Calculated properties

Task: estimate the derived from G0W0 from r²SCAN result for defect stannite cadmium indium telluride (start: r²SCAN).
Answer: computed absolute difference between the G0W0 band gap and 1.7 eV 0.12 eV